First-principles data

Calculations on hole transport in Ag3Sn2Ge3P6 [I-43m] with r2SCAN + SOC (remark: The undoped crystal's own electrons and holes change the coefficient by 10 μV/K or more up to 10¹⁸ per cm³ at 300 K, up to 10²⁰ at 600 K and up to 10²⁰ at 900 K, and the second set's often at heavier doping and lower temperature too. Those values, of which some even have their sign reversed, hang on the gap, and on giving electrons and holes the same relaxation time. r2SCAN usually makes a gap too narrow. HSE06 gives these bands a gap of 0.49 eV) yield a (PF/τ)_max (300 K) of 23 ×10¹⁰ W/(m K² s), a (PF/τ)_max (600 K) of 33 ×10¹⁰ W/(m K² s) and a (PF/τ)_max (900 K) of 34 ×10¹⁰ W/(m K² s). With r2SCAN, we obtain for zircon LuVO4 a main Raman peak position of 922 cm⁻¹, an integrated intensity of the strongest Raman line as a percentage of the total of 39, a scattering efficiency per unit path length and solid angle of the strongest Raman peak of 520 ×10⁻⁹ per cm per sr, a summed Raman efficiency ΣS_i (all peaks) of 1300 ×10⁻⁹ per cm per sr and a directionally averaged high-frequency permittivity of 4.14. Calculations on Ba3Au2Zn [Pnma] with r2SCAN yield a DOS at the Fermi level of 0.67 per eV per atom. Calculations on CsMoO2(NO3)3 [C2] with r2SCAN yield an elastic stiffness constant C46 of -0.1 GPa. With r2SCAN, we obtain for NbV2C2Se2 [P-3m1] a mean atomic volume of 14.2 Å³/atom. Calculations on Hg2CdS3 [Cmc21] with r2SCAN + SOC (remark: The undoped crystal's own electrons and holes change the coefficient by 10 μV/K or more up to 10¹⁸ per cm³ at 600 K and up to 10¹⁹ at 900 K, and the second set's often at heavier doping and lower temperature too. Those values, of which some even have their sign reversed, hang on the gap, and on giving electrons and holes the same relaxation time. r2SCAN usually makes a gap too narrow. HSE06 gives these bands a gap of 1.02 eV) yield a ratio of c-axis electrical conductivity to relaxation time at 300 K without doping of 0.00038 ×10¹⁸ per Ω m s, a ratio of c-axis electrical conductivity to relaxation time at 600 K without doping of 0.068 ×10¹⁸ per Ω m s and a ratio of c-axis electrical conductivity to relaxation time at 900 K without doping of 0.46 ×10¹⁸ per Ω m s. With r2SCAN+rVV10, we obtain for the interface between Bi(0001) and B-terminated ZrB2(0001) an ideal work of separation (W_sep) of 1.55 J/m², a contact angle θ of 0 degrees and an interface distance d_int of 2.19 Å. Calculations on TlLaSiSe4 [P21] with r2SCAN+rVV10 yield a hole mass along the b-axis of 0.33 m_0, a hole band mass in a direction inclined at 17° to [100] of 6.0 m_0 and an effective mass of holes at 17° to the ab-plane normal of 19 m_0.